Calculated properties

Formula, Symmetry, Method, Calculated smallest direct gap [eV]
Sc2AlN3, P-3m1, DFT (PBE), 1.841